Calculated properties

formula & space group & functional & result \\
\hline
ScAgSSe & R3m & PBEsol & unit cell volume (hexagonal axes, 12 atoms) 258.5 Å³ \\
chromium aluminum carbide (Cr₂AlC) & R3m & PBEsol & unit cell volume (hexagonal axes) 129.6 Å³; number of atoms in the cell 12 \\
Ag & Fm3̄m & MACE-MPA-0 (machine-learned potential) & unit cell volume 72.07 Å³; number of atoms in the cell 4 \\
Ni2CuZn4 & I4/mmm & SevenNet-l3i5 (machine-learned potential) & unit cell volume 192.0 Å³; number of formula units Z 2; volume per atom 13.72 Å³ \\